Formula	Space group	Theory	Result
RbMgBO3	P213	hybrid DFT (HSE06)	total spin moment 0.00 μB per formula unit
Ba3SiO2	P-42m	DFT (r2SCAN)	total magnetic moment per formula unit 0.00 μB
YbPt3	Pm-3m	DFT (r2SCAN)	total magnetic moment 0.00 μB per formula unit
AuSn5Ge	P3m1	DFT (r2SCAN)	total magnetic moment 0.00 μB per formula unit
LiCuNpTe3	Pmma	r²SCAN+rVV10	net magnetic moment 0.00 μB/formula unit
CaTlGa	P63mc	DFT-PBE	magnetic moment 0.00 μB/formula unit
WOBr3	C2/m	r²SCAN+U+rVV10	net magnetic moment per formula unit 0.00 μB
Fe7Ge	Fm-3m	WC	net magnetic moment 16.60 μB/formula unit
Cs4OBr2	I4/mmm	DFT (r2SCAN)	total magnetic moment 0.00 μB per formula unit
ZrAu	Cmcm	optB86b-vdW	net moment per formula unit 0.00 μB
TiMo	Fd-3m	DFT-PBE	total magnetic moment 0.00 μB per formula unit
awaruite (Ni3Fe)	-	DFT (r2SCAN)	net magnetic moment 5.30 μB per formula unit